Simulation summary

tetragonal WGe2 in No. 139 by r2SCAN → electronic DOS in a window of about ±0.2 eV centered on the Fermi energy 0.210 states/eV per atom, avg. Fermi velocity vF 4.631 10⁵ m/s, VRH shear modulus G 150.9 GPa, Hill-averaged Young's modulus 358.4 GPa, c11 349.1 GPa, c12 122.2 GPa